DFT results

BLYP run on CPZr3 (Cmcm), (100) facet, 3.4 Å slab (remark: doubtful: it includes the strain energy of another functional's geometry) finished: surface energy = 1.63 J m⁻²
r2SCAN+rVV10 run on Ag2LaSb2 (P4/nmm), (104) facet (remark: perhaps lowered by a distortion) finished: surface energy = 0.60 J m⁻²
r2SCAN+rVV10 run on BrCsF (I4/mmm), (101) facet, top layer Cs, then F finished: surface energy = 0.29 J m⁻²
r2SCAN meta-GGA run on CaAlSiO4F (C2/c), (100) surface, ending in O over O and CaAlSiF finished: surface energy = 0.99 J m⁻²
r2SCAN meta-GGA run on rubidium auride (Pm-3m), (110) facet, top layer RbAu, then RbAu finished: surface energy = 0.21 J m⁻²
r2SCAN meta-GGA run on Ag2BaGe2 (I4/mmm), (001) facet, top layer a half layer of Ba, then Ge finished: surface energy = 1.01 J m⁻²
r2SCAN meta-GGA run on Zn3Si2O7 (C2221), (010) surface finished: surface energy = 0.94 J m⁻²
r2SCAN meta-GGA run on CaHg2 (P6/mmm), (10-11) surface, ending in Hg over Ca finished: surface energy = 0.62 J m⁻²
r2SCAN meta-GGA run on Cd2HgS3 (Cmc2_1), (310) facet finished: surface energy = 0.34 J m⁻²
r2SCAN+rVV10 run on AgMg2InSe4 (Cm), (31-1) surface finished: surface energy = 0.55 J m⁻²
r2SCAN meta-GGA run on Ba7Al10 (R-3m), (0001) surface, ending in Ba over Al finished: surface energy = 0.38 J m⁻²
r2SCAN meta-GGA run on KYC8O8 (P4/mcc), (201) surface (remark: perhaps lowered by a distortion) finished: surface energy = 0.70 J m⁻²
r2SCAN meta-GGA run on Mn4O5Zn (I-4), (132) facet finished: surface energy = 1.09 J m⁻²
r2SCAN meta-GGA run on HgRb2SnTe4 (I-42m), (110) facet (remark: may be polar) finished: surface energy = 0.41 J m⁻²
r2SCAN meta-GGA run on N2OTiZn2 (P6_3mc), (10-10) facet finished: surface energy = 1.53 J m⁻²
r2SCAN meta-GGA run on B2 IrAl (Pm-3m), (111) surface, ending in half a plane of Ir over Al finished: surface energy = 2.46 J m⁻²